Simulation summary

compound, symmetry, case, functional, largest shift of a host atom [Å]
Mg2Cd5ZnS8, "Cm, No. 8", "neutral interstitial H atom (H_i), 32 atoms per supercell", DFT (r2SCAN), 0.474
K2CoV2O7, "P-42_1m, No. 113", "neutral interstitial Cu atom (Cu_i), 24 atoms per supercell", DFT (r2SCAN), 0.850
Ba2Au3Si, Pmm2, "neutral C interstitial, 24-atom cell", DFT (r2SCAN), 0.477
Ca2Pt7CuP3, I-4m2, "neutral H interstitial, 26-atom cell", DFT (r2SCAN), 0.194
Ca2Rh3CuSb4, "P-4m2, No. 115", "neutral interstitial H atom (H_i), 30 atoms per supercell", DFT (r2SCAN), 0.335